First-principles data

r²SCAN+SOC run on GeSb2Se4 (space group No. 160) (remark: The undoped crystal's own electrons and holes change the coefficient by 10 μV/K or more up to 10¹⁹ per cm³ at 300 K, up to 10²⁰ at 600 K and up to 10²⁰ at 900 K, and the second set's often at heavier doping and lower temperature too. Those values, of which some even have their sign reversed, hang on the gap, and on giving electrons and holes the same relaxation time. r2SCAN usually makes a gap too narrow. HSE06 gives these bands a gap of 0.08 eV) finished: intrinsic a-axis conductivity per unit relaxation time (σa/τ) at room temperature = 1.4 ×10¹⁸ per Ω m s, intrinsic a-axis conductivity per unit relaxation time (σa/τ) at T = 600 K = 4.0 ×10¹⁸ per Ω m s, intrinsic a-axis conductivity per unit relaxation time (σa/τ) at T = 900 K = 7.7 ×10¹⁸ per Ω m s, conductivity-to-relaxation-time ratio (undoped, c direction, 300 K) = 0.45 ×10¹⁸ per Ω m s, conductivity-to-relaxation-time ratio (undoped, c direction, 600 K) = 1.3 ×10¹⁸ per Ω m s, conductivity-to-relaxation-time ratio (undoped, c direction, 900 K) = 3.2 ×10¹⁸ per Ω m s
r²SCAN+SOC run on Ag2CdSiSe3S (space group No. 8) (remark: The undoped crystal's own electrons and holes change the coefficient by 10 μV/K or more up to 10¹⁸ per cm³ at 900 K, and the second set's often at heavier doping and lower temperature too. Those values hang on the gap, and on giving electrons and holes the same relaxation time. r2SCAN usually makes a gap too narrow. HSE06 gives these bands a gap of 1.51 eV) finished: intrinsic σ/τ at 600 K = 0.00060 ×10¹⁸ per Ω m s, intrinsic σ/τ at 900 K = 0.023 ×10¹⁸ per Ω m s
r²SCAN+SOC run on I-Cu2WS4 (space group I-42m) finished: intrinsic a-axis conductivity per unit relaxation time (σa/τ) at T = 900 K = 0.00071 ×10¹⁸ per Ω m s, conductivity-to-relaxation-time ratio (undoped, c direction, 900 K) = 0.00027 ×10¹⁸ per Ω m s
r²SCAN+SOC run on AgGaTeS (space group No. 9) (remark: The undoped crystal's own electrons and holes change the coefficient by 10 μV/K or more up to 10¹⁸ per cm³ at 900 K, and the second set's often at heavier doping and lower temperature too. Those values hang on the gap, and on giving electrons and holes the same relaxation time. r2SCAN usually makes a gap too narrow. HSE06 gives these bands a gap of 1.58 eV) finished: intrinsic σ/τ at 600 K = 9.1e-05 ×10¹⁸ per Ω m s, intrinsic σ/τ at 900 K = 0.0062 ×10¹⁸ per Ω m s
HSE06+SOC run on RbBa4Sb3O (space group I4/mcm) finished: intrinsic a-axis conductivity per unit relaxation time (σa/τ) at T = 900 K = 0.0026 ×10¹⁸ per Ω m s, conductivity-to-relaxation-time ratio (undoped, c direction, 900 K) = 0.00024 ×10¹⁸ per Ω m s
r²SCAN+SOC run on MgGaAlTe3Se (space group P1) finished: undoped electrical conductivity over relaxation time along the best-conducting direction at 900 K = 0.00012 ×10¹⁸ per Ω m s, σ/τ (no doping, second principal direction, T = 900 K) = 0.00011 ×10¹⁸ per Ω m s, smallest eigenvalue of the σ/τ tensor at zero doping and 900 K = 8e-05 ×10¹⁸ per Ω m s
r²SCAN+SOC run on Nb2C (space group No. 164) (remark: The undoped crystal's own electrons and holes change the coefficient by 10 μV/K or more up to 10²¹ per cm³ at 300 K, up to 10²¹ at 600 K and up to 10²¹ at 900 K, and the second set's often at heavier doping and lower temperature too. Those values, of which some even have their sign reversed, hang on the overlap, and on giving electrons and holes the same relaxation time. r2SCAN can close a real gap. HSE06 gives these bands no gap) finished: intrinsic a-axis conductivity per unit relaxation time (σa/τ) at room temperature = 170 ×10¹⁸ per Ω m s, intrinsic a-axis conductivity per unit relaxation time (σa/τ) at T = 600 K = 180 ×10¹⁸ per Ω m s, intrinsic a-axis conductivity per unit relaxation time (σa/τ) at T = 900 K = 200 ×10¹⁸ per Ω m s, conductivity-to-relaxation-time ratio (undoped, c direction, 300 K) = 200 ×10¹⁸ per Ω m s, conductivity-to-relaxation-time ratio (undoped, c direction, 600 K) = 210 ×10¹⁸ per Ω m s, conductivity-to-relaxation-time ratio (undoped, c direction, 900 K) = 230 ×10¹⁸ per Ω m s
HSE06+SOC run on Ba5Sn3 (space group No. 140) finished: intrinsic σ/τ at room temperature = 7.8 ×10¹⁸ per Ω m s, intrinsic σ/τ at 600 K = 11 ×10¹⁸ per Ω m s, intrinsic σ/τ at 900 K = 15 ×10¹⁸ per Ω m s
HSE06+SOC run on ordered In0.5Al0.5Se (space group No. 140) finished: intrinsic a-axis conductivity per unit relaxation time (σa/τ) at room temperature = 16 ×10¹⁸ per Ω m s, intrinsic a-axis conductivity per unit relaxation time (σa/τ) at T = 600 K = 17 ×10¹⁸ per Ω m s, intrinsic a-axis conductivity per unit relaxation time (σa/τ) at T = 900 K = 18 ×10¹⁸ per Ω m s, conductivity-to-relaxation-time ratio (undoped, c direction, 300 K) = 72 ×10¹⁸ per Ω m s, conductivity-to-relaxation-time ratio (undoped, c direction, 600 K) = 76 ×10¹⁸ per Ω m s, conductivity-to-relaxation-time ratio (undoped, c direction, 900 K) = 85 ×10¹⁸ per Ω m s
r²SCAN+SOC run on Mg2Pt3O8 (space group No. 12) finished: intrinsic σ/τ at 900 K = 0.00024 ×10¹⁸ per Ω m s
HSE06+SOC run on LaTiGe3 (space group No. 194) finished: intrinsic σ/τ at room temperature = 170 ×10¹⁸ per Ω m s, intrinsic σ/τ at 600 K = 180 ×10¹⁸ per Ω m s, intrinsic σ/τ at 900 K = 180 ×10¹⁸ per Ω m s
HSE06+SOC run on NiAs-type MgTe (space group P63/mmc) finished: intrinsic a-axis conductivity per unit relaxation time (σa/τ) at T = 600 K = 2.4e-05 ×10¹⁸ per Ω m s, intrinsic a-axis conductivity per unit relaxation time (σa/τ) at T = 900 K = 0.0027 ×10¹⁸ per Ω m s, conductivity-to-relaxation-time ratio (undoped, c direction, 600 K) = 4.5e-05 ×10¹⁸ per Ω m s, conductivity-to-relaxation-time ratio (undoped, c direction, 900 K) = 0.0045 ×10¹⁸ per Ω m s